DFT results

| crystal | space group | functional | λ |
|---|---|---|---|
| Ge1 Nb1 Tc2 | Fm-3m | linear response in r2SCAN | 0.23 |